Compound & Space group & System & Method & Remark & Result \\
\hline
trigonal KZnAlAs$_2$ & P3m1 & wavelength: 630, thickness: 600, diameter: 10, bias: 0.5, gap: HSE06, bands: semilocal & AMSET (on r2SCAN's bands) & - & mobility of electrons in the photodiode 241.1 cm²/(V s); mobility of holes in the photodiode 77.8 cm²/(V s) \\
β-trisilicon tetranitride & - & interstitial As (As$_\text{i}$) diffusion, singly negative & r2SCAN & this method missed its lab check & migration barrier (along [0 0 1]) 0.38 eV \\
a-InGaZnO$_4$ & - & Mn at the Ga position, mean of the individual site values & HSE06 & this method failed its lab check; a learned potential made the glass & effective correlation energy U (charge +1) 1.11 eV; effective correlation energy U (charge 0) 1.50 eV \\
rhombohedral BaHf(BO$_3$)$_2$ & R$\bar{3}$ & - & r2SCAN & - & strongest infrared line 1238 cm-1; strongest infrared line's intensity 7122 km/mol; total infrared intensity 10432 km/mol; highest polar longitudinal frequency 1406 cm-1 \\
triclinic PbBiVO$_5$ & P$\bar{1}$ & - & r2SCAN & - & hole mass (at 10° from the normal to the ac plane) 1.5 m_e; hole mass (along a) 2.4 m_e; hole mass (at 11° from the normal to the ab plane) 3.9 m_e \\
γ-SeO2 & Pmc21 & - & r2SCAN+rVV10 & - & mean Bader basin volume (Se) 14.0 Å³; mean Bader basin volume (O) 13.8 Å³ \\
Zr2V3Fe & P63/mmc & - & r2SCAN & - & quadrupole coupling size (V) 2.07 MHz; highest NQR line (V) 0.441 MHz; field gradient Vzz (Fe) -0.45 ×10²¹ V/m²; field gradient's asymmetry (Fe) 0.76 \\
tetragonal Ag$_5$Te$_3$ & I4/mcm & - & r2SCAN+rVV10 & - & interband ε2 (0.5 eV) 3.9; interband ε2 (0.75 eV) 1.8; interband ε2 (1 eV) 1.3; interband ε2 (1.25 eV) 1.5; interband ε2 (1.5 eV) 3.8; interband ε2 (2 eV) 11 \\
trigonal Al$_4$N$_3$P & P3m1 & - & HSEsol & - & elastic constant C33 309.4 GPa; elastic constant C44 72.15 GPa; Poisson's ratio (Hill average) 0.275; Vickers hardness (empirical estimate) 13.16 GPa; longitudinal speed of sound in a polycrystal 9.577 km/s; transverse speed of sound in a polycrystal 5.336 km/s \\
Pd5AuC2 & C2 & - & MACE-MPA-0 (machine-learned potential) & - & bulk modulus 128 GPa \\
trigonal CaMgCoF$_6$ & P$\bar{3}$1c & T = 300 K & r2SCAN+U & - & frequency below which heat is carried (50%) 66 cm-1; frequency below which heat is carried (90%) 199 cm-1 \\
trigonal Ag$_2$HfO$_3$ & P31m & - & HSE06 & - & calculated band gap 2.17 eV \\